DFT results

tetragonal BaCa7Te8F48 in I4mm | r2SCAN0 | net moment: 0.00 μB/formula unit